Simulation summary

When Ag<sub>4</sub>RuO<sub>5</sub> [P-1, No. 2] (no spin) is calculated with r2SCAN, the enthalpy of formation is -0.44 eV per atom.

When RhSnTe [P21/c] (at 600 K) is calculated with r2SCAN, the 50% quantile of the κ<sub>L</sub>-weighted phonon frequency distribution is 53 cm⁻¹ and the 90% quantile of the κ<sub>L</sub>-weighted phonon frequency distribution is 122 cm⁻¹.

We ran r2SCAN on Mn3RuIr12 [P4/mmm] and found that its mean atomic volume is 14.0 Å^3/atom.

We ran r2SCAN on Ir4CuB3 [Pmmm] and found that its enthalpy of formation is -0.22 eV per atom.

We ran PBEsol+DMFT on FeCoGa2 [C2/m] and found that its max. long-lived d moment (PM state) is 0.549 Bohr magnetons, its highest instantaneous on-site magnetic moment of the d electrons is 1.800 Bohr magnetons and its quasiparticle mass renormalization is 1.653.

When Mg<sub>3</sub>Ir [Pnma, No. 62] is calculated with r2SCAN, the average QTAIM charge of Mg is 1.47 e and the average QTAIM charge of Ir is -4.41 e.

When LiSbS<sub>2</sub> [R-3, No. 148] is calculated with r2SCAN (remark: without LO-TO splitting), the top zone-centre optical mode is 359 cm⁻¹.

When Pt<sub>3</sub>Au<sub>2</sub> [R-3m, No. 166] is calculated with r2SCAN, the K<sub>0</sub> is 221 GPa.

We ran r2SCAN on Ag<sub>5</sub>Te<sub>4</sub> [P-1, No. 2] and found that its average QTAIM charge of Ag is 0.17 e and its average QTAIM charge of Te is -0.21 e.

We ran r2SCAN on ordered Sr<sub>0.25</sub>Ca<sub>0.75</sub> [C2/m, No. 12] and found that its elastic stiffness constant C<sub>46</sub> is 4.3 GPa.

We ran HSE06 on sphene (CaTiSiO<sub>5</sub>) [C2/c, No. 15] and found that its theoretical band-gap energy is 4.69 eV.

We ran LDA on SrCr<sub>2</sub>O<sub>5</sub> [P2<sub>1</sub>/m, No. 11] (remark: doubtful: it includes the strain energy of another functional's geometry) and found that its enthalpy of formation is -2.54 eV per atom.

When the Sb<sub>2</sub>Te<sub>3</sub>/BiOI vdW heterojunction is calculated with HSE06 with r2SCAN's spin-orbit shift, the theoretical bandgap of the bottom layer is 2.015 eV and the theoretical bandgap of the top layer is 0.718 eV.

When Li<sub>3</sub>Au<sub>3</sub>In<sub>2</sub> [R3m, No. 160] is calculated with r2SCAN, the reflectance at a wavelength of 450 nm is 65 %, the reflectance at a wavelength of 550 nm is 67 %, the reflectance at a wavelength of 633 nm is 67 % and the reflectance at a wavelength of 650 nm is 68 %.

When the (010) facet of MgCd<sub>3</sub>SSe<sub>3</sub> [Cm, No. 8] (4.2 Å film) is calculated with PBEsol+D3(BJ), the surface electron affinity is 3.55 eV.

When Y<sub>3</sub>MgFe [C2/m, No. 12] is calculated with r2SCAN (remark: With all its spins parallel, the crystal lies 24 meV per spin above this order in r2SCAN, which is far more than in the model. So its spins don't follow the model, and none of these values can be relied on), the MFA critical temperature T<sub>c</sub> is 1240 K, the Curie–Weiss temperature is 1210 K, the magnon energy bandwidth is 374 meV, the maximum magnon propagation speed is 14 km s⁻¹ and the min. magnon speed is 4.4 km s⁻¹.

We ran r2SCAN on Bi<sub>4</sub>Ti<sub>3</sub>O<sub>12</sub> [Cc, No. 9] and found that its theoretical energy gap of the non-polar reference is 2.48 eV.

When La<sub>2</sub>Pd<sub>9</sub>Sb<sub>3</sub> [Cmcm, No. 63] is calculated with r2SCAN, the antimony 5s occupation number per atom is 1.5, the band center ε_5s − E<sub>F</sub> of occupied Sb states is -10.38 eV, the antimony 5p occupation number per atom is 3.4 and the band center ε_5p − E<sub>F</sub> of occupied Sb states is -4.06 eV.

When K<sub>2</sub>LiMnO<sub>4</sub> [C2/m, No. 12] is calculated with r2SCAN+U shifted to the HSE06 gap, the n<sub>b</sub>(589 nm) is 1.85, the refractive index at 589 nm in a direction 16° from the a axis is 1.85 and the RI at 589 nm (16° from the c axis) is 1.87.

We ran HSE06 with spin-orbit coupling on Zr<sub>3</sub>Pt<sub>4</sub>Sb<sub>4</sub> [Pc, No. 7] and found that its E<sub>g</sub>,dir − E<sub>g</sub> (HSE06+SOC) is 0.05 eV and its SOC-induced band gap narrowing (HSE06) is 0.11 eV.

We ran r2SCAN on Sc<sub>6</sub>IrO<sub>12</sub> [R-3, No. 148] and found that its one-dimensional rms displacement of Sc atoms at 0 K is 0.042 angstrom, its one-dimensional rms displacement of Ir atoms at 0 K is 0.025 angstrom and its one-dimensional rms displacement of O atoms at 0 K is 0.055 angstrom.

When CsIn<sub>2</sub>NpCl<sub>6</sub> [R3, No. 146] is calculated with r2SCAN+rVV10, the site-projected magnetic moment of Np is 3.67 Bohr magnetons.

We ran r2SCAN on N substituting for C (site 2 of 2) in Ti5Al2C3 [R-3m] (16.7% N) and found that its electronic density of states near the Fermi level (within about 0.4 eV) is 0.344 states/eV per atom.

When an O atom occupying an As lattice site adjacent to an O atom occupying an As lattice site (O<sub>As</sub>–O<sub>As</sub>) in zinc-blende AlAs [F-43m, No. 216] is calculated with r2SCAN, the lowest energy found relative to the nearest-neighbour configuration for defects 5.68 Å apart in charge state +2 is 0.24 eV.

When MgCd<sub>2</sub>ZnS<sub>4</sub> [P-42m, No. 111] is calculated with LDA, the mean electronic dielectric constant ε<sub>∞</sub> is 5.746, the static refractive index n(0) averaged over directions is 2.397 and the signed birefringence (n<sub>ε</sub> − n<sub>ω</sub>) is 0.013.

When Fm-3m NaBr(100) on Pbca ZnSb(010) is calculated with r2SCAN+rVV10 with HSE06 band edges, the VBO (film relative to the substrate) is -3.05 eV and the CBO (film relative to the substrate) is 1.62 eV.

When Mn<sub>3</sub>Te<sub>2</sub>Se<sub>2</sub> [C2/m, No. 12] is calculated with r2SCAN, the manganese 3d occupation number per atom is 5.4, the band center ε_3d − E<sub>F</sub> of occupied Mn states is -3.37 eV, the tellurium 5s occupation number per atom is 1.9, the band center ε_5s − E<sub>F</sub> of occupied Te states is -11.35 eV, the tellurium 5p occupation number per atom is 4.6 and the band center ε_5p − E<sub>F</sub> of occupied Te states is -2.93 eV.

When KFePdO4 [P2/m] is calculated with r2SCAN+U, the elastic stiffness constant C<sub>44</sub> is 19.8 GPa, the elastic stiffness constant C<sub>55</sub> is 23.0 GPa, the elastic stiffness constant C<sub>66</sub> is 66.1 GPa, the elastic stiffness constant C<sub>15</sub> is -9.7 GPa, the elastic stiffness constant C<sub>25</sub> is 3.7 GPa and the elastic stiffness constant C<sub>35</sub> is 1.5 GPa.

We ran LDA on Ca3ZnO4 [Cmmm] and found that its theoretical min. direct gap is 3.242 eV.

When Ca<sub>3</sub>PdSi<sub>3</sub> [Cmcm, No. 63] is calculated with r2SCAN, the enthalpy of formation is -0.66 eV per atom.

We ran r2SCAN on Y<sub>4</sub>RuRh [I4<sub>1</sub>/amd, No. 141] and found that its real part of the dielectric constant at a wavelength of 633 nm is -0.93 and its absorptive part ε<sub>2</sub> of the complex permittivity for 633 nm light is 12.

When TlRu(SO<sub>4</sub>)<sub>2</sub> [C2/m, No. 12] is calculated with HSE06, the theoretical E<sub>g</sub> (direct) is 2.40 eV.